Computed values

We ran r²SCAN on W3O5 (Pnma) and found that its average volume per atom is 13 Å3/atom.